{"compound": "PdAg3", "space_group": "I4/mmm", "method": "PBE", "cell volume (Z = 2) [Å³]": 136.8}
{"compound": "CaPd3Al5", "space_group": "Cmcm", "method": "r²SCAN", "cell volume [Å³]": 659.5, "number of atoms in the cell": 36, "volume per atom [Å³]": 18.32}
{"compound": "Li2FeGaO4", "space_group": "Pc", "method": "r2SCAN+U", "cell volume (Z = 2) [Å³]": 174.9}
{"compound": "BaAgP", "space_group": "Cmcm", "method": "r2SCAN+rVV10", "cell volume [Å³]": 308.5, "number of atoms in the cell": 12, "volume per atom [Å³]": 25.71}
{"compound": "BiFeO3", "space_group": "R-3", "method": "r2SCAN+U", "cell volume (hexagonal axes) [Å³]": 468.0, "number of atoms in the cell": 30}
{"compound": "IrNi6Cu2Ag3", "space_group": "Immm", "method": "PET-OMat-S (machine-learned potential)", "cell volume [Å³]": 310.7, "number of atoms in the cell": 24}
{"compound": "CuSn", "space_group": "P21/m", "method": "PBEsol", "cell volume [Å³]": 71.11, "number of formula units Z": 2, "volume per atom [Å³]": 17.78}
{"compound": "Zr2TiC3", "space_group": "P-3m1", "method": "r²SCAN", "cell volume [Å³]": 72.66, "number of formula units Z": 1}
{"compound": "Sc4InGa", "space_group": "Amm2", "method": "MACE-MPA-0 (machine-learned potential)", "cell volume [Å³]": 265.0, "number of formula units Z": 2}
{"compound": "BaThCuZnSi2", "space_group": "P21/m", "method": "r²SCAN", "cell volume [Å³]": 279.1, "number of formula units Z": 2, "volume per atom [Å³]": 23.26}
{"compound": "3.65 Å phase (MgSi(OH)6)", "space_group": "P21", "method": "r²SCAN", "cell volume [Å³]": 192.6, "number of atoms in the cell": 28, "volume per atom [Å³]": 6.880}
{"compound": "δ-Al3Ni2", "method": "PET-MAD-S 1.6 (machine-learned potential)", "cell volume [Å³]": 67.69, "number of atoms in the cell": 5, "volume per atom [Å³]": 13.54}
{"compound": "wurtzite cadmium telluride", "method": "revPBE", "cell volume (Z = 2) [Å³]": 150.2}
{"compound": "Ta2VC3", "space_group": "Immm", "method": "PBEsol", "cell volume [Å³]": 123.7, "number of atoms in the cell": 12}
{"compound": "monoclinic strontium zinc tungstate", "method": "r²SCAN", "cell volume (Z = 2) [Å³]": 250.0, "volume per atom [Å³]": 12.50}
{"compound": "Li4Mg5Ta2O12", "space_group": "F222", "method": "r²SCAN", "cell volume [Å³]": 881.4, "number of formula units Z": 4}
{"compound": "Hf2Zr2C", "space_group": "P-3m1", "method": "HSE06", "cell volume [Å³]": 96.39, "number of formula units Z": 1}
{"compound": "InGaNb2O8", "space_group": "P2", "method": "PBEsol", "cell volume [Å³]": 136.0, "number of atoms in the cell": 12}
{"compound": "NbMo", "space_group": "Imma", "method": "HSE06", "cell volume (8 atoms) [Å³]": 131.1}
{"compound": "Co3Se4", "space_group": "C2/m", "method": "r²SCAN", "cell volume (14 atoms) [Å³]": 236.3}
{"compound": "BaB2OF6", "space_group": "C2/c", "method": "PBE", "cell volume (Z = 4) [Å³]": 549.2, "volume per atom [Å³]": 13.73}
{"compound": "In4NP3", "space_group": "Amm2", "method": "PBEsol", "cell volume [Å³]": 362.6, "number of formula units Z": 2}
{"compound": "Sr2UCu2S5", "space_group": "C2/m", "method": "PBEsol", "cell volume (20 atoms) [Å³]": 412.9}
{"compound": "GeSiN2O", "space_group": "P21", "method": "PBEsol", "cell volume (10 atoms) [Å³]": 129.0}
{"compound": "LaCo4Al", "space_group": "Cmmm", "method": "r²SCAN", "cell volume (Z = 2) [Å³]": 186.7, "volume per atom [Å³]": 15.55}
{"compound": "SrCaTi2F12", "space_group": "R-3m", "method": "r2SCAN+D3(BJ)-ATM", "cell volume (hexagonal axes) [Å³]": 592.2, "number of atoms in the cell": 48, "volume per atom [Å³]": 12.34}
{"compound": "TbPd2Ge2", "space_group": "I4/mmm", "method": "r²SCAN", "cell volume (10 atoms) [Å³]": 181.8}
{"compound": "Ti2Ge2Nb2N3", "space_group": "P-3m1", "method": "r²SCAN", "cell volume (9 atoms) [Å³]": 110.2}
{"compound": "B2 RuTi", "space_group": "Pm-3m", "method": "PET-OMAD-S (machine-learned potential)", "cell volume [Å³]": 28.21, "number of atoms in the cell": 2}
{"compound": "InGaS2", "space_group": "P63mc", "method": "PET-OMAD-S+D3(BJ) (machine-learned potential)", "cell volume [Å³]": 178.8, "number of formula units Z": 2}
{"compound": "Ir4In4AlB", "space_group": "C2/m", "method": "r²SCAN", "cell volume (Z = 2) [Å³]": 336.2}
{"compound": "K4O(O2)", "space_group": "C2/m", "method": "r²SCAN", "cell volume [Å³]": 281.5, "number of atoms in the cell": 14}